Within r²SCAN+rVV10, AgAlBr3Cl (P1) is found to have an occupation n_4d per Ag atom of 9.9, an occupied Ag 4d band center relative to the valence band maximum of -1.63 eV, an occupation n_3p per Al atom of 1.5, an occupation n_4p per Br atom of 5.4, an occupied Br 4p band center relative to the valence band maximum of -1.96 eV and an occupation n_3p per Cl atom of 5.5.
SrPbTeO<sub>6</sub> (P-31c) was studied in r2SCAN, where its EFG tensor eigenvalue V<sub>zz</sub> for Sr equals -2.36 ×10²¹ V/m², its (V<sub>xx</sub> − V<sub>yy</sub>)/V<sub>zz</sub> at the Sr site equals 0.00, its magnitude of the Sr quadrupole coupling constant equals 17.4 MHz, its highest nuclear quadrupole resonance frequency of strontium equals 2.90 MHz, its EFG tensor eigenvalue V<sub>zz</sub> for Pb equals 16.5 ×10²¹ V/m² and its (V<sub>xx</sub> − V<sub>yy</sub>)/V<sub>zz</sub> at the Pb site equals 0.00.